- CuNi2Si (Fm-3m), on the lattice of LiNi2Si: LDA (VWN) total magnetic moment per atom 0.00 μB/atom
- CsRbBr₆ (cesium rubidium bromide) (P2₁, monoclinic): r2SCAN total magnetic moment per atom 0.00 μB/atom
- Cs₂Rb₅CuF₉ (cesium rubidium copper fluoride) (C2/m, monoclinic): r2SCAN total magnetic moment per atom 0.00 μB/atom
- Tl3GaCl5 (P-3): PBE total magnetic moment per atom 0.00 μB/atom
- LaCoBN (P4/nmm, tetragonal): r2SCAN total magnetic moment per atom 0.00 μB/atom
- PbSc₂Br₄Cl₄ (P2, monoclinic): rev-vdW-DF2 total magnetic moment per atom 0.00 μB/atom
- CsMnTaS₄ (cesium manganese tantalum sulfide) (I4̄, tetragonal): r2SCAN total magnetic moment per atom 0.00 μB/atom
- Li₂Be₂SiTe₅ (C2, monoclinic): r2SCAN total magnetic moment per atom 0.00 μB/atom